Computed values

When Ca4AsTe2Cl [I4/mmm] (on the lattice of Ca4SbTe2Cl) is calculated with HSE06 hybrid DFT, the calculated band-gap energy is 2.41 eV.
When C10H20ClNO3 [No. 9] is calculated with r2SCAN+rVV10, the atomic volume is 8.0 Å^3/atom.
When CaPb2Hf3O9 [No. 65] (at a pressure of 1.5 GPa) is calculated with HSE06 hybrid DFT, the calculated minimum direct energy gap is 4.292 eV.
When LaNa2BiS4 [No. 2] (uniaxial strain ε = -3% along [001]) is calculated with HSE06 hybrid DFT, the calculated minimum direct energy gap is 3.425 eV.
We ran r2SCAN+rVV10 and r2SCAN on La4N2S3 [No. 12] and found that its electron–LO-phonon coupling constant αe is 2.17, its electron polaron binding energy Ep is 103 meV, its effective mass of the electron polaron is 1.7 m₀, its αh is 2.55, its E_bind of the hole polaron is 122 meV and its average ħω_LO is 46 meV.
When a neutral Li interstitial defect in thiospinel Sc2MnS4 (28-atom cell, chemical potentials of the pure elements) is calculated with r2SCAN+rVV10 (remark: not the ground state), the formation energy E_f is -0.53 eV.
When Ba2ScHfO6 [No. 225] is calculated with WC, the density of states N(E) averaged over approximately EF ± 0.2 eV is 0.742 states/eV per atom.
We ran r2SCAN+U on double perovskite Ba2MnReO6 and found that its mean atoms-in-molecules (AIM) basin volume for Ba is 21.5 Å^3, its mean atoms-in-molecules (AIM) basin volume for Mn is 9.4 Å^3, its mean atoms-in-molecules (AIM) basin volume for Re is 9.2 Å^3 and its mean atoms-in-molecules (AIM) basin volume for O is 12.6 Å^3.
When Zr2Rh12P7 [No. 147] is calculated with r2SCAN meta-GGA, the first-neighbor distance r(Rh–P) is 2.26 Å and the first-neighbor distance r(Zr–Rh) is 2.94 Å.
When BaRuZn2In [No. 123] is calculated with r2SCAN meta-GGA, the Ba-5d N(EF) per eV per Ba atom is 0.37, the Ru-4d N(EF) per eV per Ru atom is 0.48, the Zn-3d N(EF) per eV per Zn atom is 0.010, the In-5s N(EF) per eV per In atom is 0.016 and the In-5p N(EF) per eV per In atom is 0.52.
We ran r2SCAN meta-GGA on Y2PtSi2 [No. 127] and found that its Y-4d N(EF) per eV per Y atom is 0.58, its Pt-5d N(EF) per eV per Pt atom is 0.13 and its Si-3p N(EF) per eV per Si atom is 0.070.
We ran r2SCAN meta-GGA on BaPd5Al2 [No. 71] and found that its absolute value of the nuclear quadrupole coupling constant of aluminum is 5.06 MHz and its highest-frequency Al NQR line is 1.43 MHz.
We ran HSE06 + SOC on electrons in Rh2UO6 [P42/mnm] (remark: The electrons are so heavy that they may hop rather than move in bands, which the calculation assumes) and found that its Seebeck coefficient α for a doping density of 1e+18/cm³ at 300 K is -774 μV K⁻¹, its Seebeck coefficient α for a doping density of 1e+19/cm³ at 300 K is -576 μV K⁻¹, its Seebeck coefficient α for a doping density of 1e+20/cm³ at 300 K is -377 μV K⁻¹ and its Seebeck coefficient α for a doping density of 1e+21/cm³ at 300 K is -176 μV K⁻¹.
When Mg3MnRh3 [No. 166] is calculated with r2SCAN meta-GGA, the mean atoms-in-molecules (AIM) basin volume for Mg is 5.9 Å^3, the mean atoms-in-molecules (AIM) basin volume for Mn is 14.5 Å^3 and the mean atoms-in-molecules (AIM) basin volume for Rh is 27.5 Å^3.
We ran r2SCAN+U on NiIrO4 [No. 109] and found that its bulk modulus B0 is 201 GPa.
When a (100)-oriented film of RbO2 (~10 Å thick, outermost Rb replaced by Cs) is calculated with DFT (PBEsol), the density of states N(E) averaged over approximately EF ± 0.2 eV is 1.915 states/eV per atom.
When ScSbF6 [No. 4] is calculated with r2SCAN+rVV10, the calculated smallest direct band-gap energy Eg,dir is 5.31 eV.
We ran r2SCAN meta-GGA on Zr6CuAu [Pm-3] and found that its Zr 4d orbital occupancy per atom is 3.2, its occupied Zr 4d band center relative to the Fermi level is -1.27 eV, its Cu 3d orbital occupancy per atom is 9.6, its occupied Cu 3d band center relative to the Fermi level is -3.00 eV, its Au 5d orbital occupancy per atom is 9.4 and its occupied Au 5d band center relative to the Fermi level is -5.14 eV.
When triclinic La2W2O9 (absolute temperature 300 K) is calculated with r2SCAN meta-GGA, the lattice thermal conductivity κL of an individual 100 nm crystallite along the a axis is 1.7 W/(m K), the phonon thermal conductivity in the b direction inside one 100 nm grain is 1.4 W/(m K) and the lattice thermal conductivity κL of an individual 100 nm crystallite along the c axis is 1.6 W/(m K).
When n-type conduction in DySBr [No. 59] is calculated with HSE06 hybrid DFT, the maximum S²σ/τ at 300 K is 21 ×10¹⁰ W/(m K² s), the maximum S²σ/τ at 600 K is 57 ×10¹⁰ W/(m K² s) and the maximum S²σ/τ at 900 K is 88 ×10¹⁰ W/(m K² s).
We ran r2SCAN with HSE06 band edges on Li on Zn's site in Ba3ZnNb2O9 [P-3m1] and found that its number of unpaired electrons in the +2 charge state is 1, its number of unpaired electrons in the +1 charge state is 0.00 and its number of unpaired electrons in the -1 charge state is 0.00.
We ran r2SCAN+rVV10 on NbOI3 [No. 5] and found that its electron density-of-states effective mass is 7.9 m₀, its effective density of states in the conduction band at 300 K is 5.6e+20 cm^-3, its gap to the next-higher conduction band is 0.13 eV, its hole effective mass is 1.0 m₀, its density of states effective mass of holes is 3.1 m₀ and its effective DOS Nv (T = 300 K) is 1.4e+20 cm^-3.
We ran r2SCAN+rVV10 on Mg3GaAlTe4 [I-4m2] and found that its ρ is 3.95 g/cm^3, its signed distance to the hull of all other phases (positive above) is 60 meV atom⁻¹ and its energy of cohesion is 3.20 eV/atom.
We ran HSE06 + SOC on In0.25Ga0.75As/Al0.1875Ga0.8125As0.125P0.875 on GaAs(001) and found that its electron barrier from the first layer into the second layer is 0.285 eV, its hole barrier from the first layer into the second layer is 0.458 eV, its calculated bandgap of the first layer is 0.950 eV and its calculated bandgap of the second layer is 1.69 eV.